Computed values

SnGeBi₂S₅ (space group R3m, no. 160)
functional: rVV10
unit cell volume (hexagonal axes): 703.3 Å³
number of atoms in the cell: 27
volume per atom: 26.05 Å³

BaSrAg2Sb2Se6 (space group Pm)
functional: DFT (r2SCAN)
unit cell volume (12 atoms): 331.7 Å³

C40 CrSi₂
functional: DFT-PBEsol
unit cell volume (Z = 3): 104.9 Å³

RaSr2S3 (space group P-3m1)
functional: hybrid DFT (HSE06)
unit cell volume (6 atoms): 180.8 Å³

AuZn₂ (space group I4/mmm, no. 139)
functional: DFT (r2SCAN)
unit cell volume (Z = 2): 91.62 Å³
volume per atom: 15.27 Å³

Gd2O3 (space group P-4m2)
functional: AM05+U
unit cell volume (Z = 1): 81.03 Å³

Al₆N₂P₃Sb (space group Pm, no. 6)
functional: DFT-PBEsol
unit cell volume: 208.2 Å³
number of atoms in the cell: 12

Zr₄AuGaN₂ (space group P-6m2, no. 187)
functional: PET-OMAD-S (machine-learned potential)
unit cell volume: 126.9 Å³
number of atoms in the cell: 8
volume per atom: 15.86 Å³

Ti3SiGe5 (space group C2)
functional: DFT-PBEsol
unit cell volume: 273.5 Å³
number of atoms in the cell: 18
volume per atom: 15.20 Å³

Ca₂ZnP₂ (space group Cmc2₁, no. 36)
functional: r2SCAN+rVV10
unit cell volume: 433.6 Å³
number of formula units Z: 4

Na₂CdCl₄ (space group Pbam, no. 55)
functional: SevenNet-l3i5 (machine-learned potential)
unit cell volume: 345.0 Å³
number of formula units Z: 2

TiAsO3 (space group C2)
functional: r2SCAN+U+rVV10
unit cell volume (120 atoms): 1634 Å³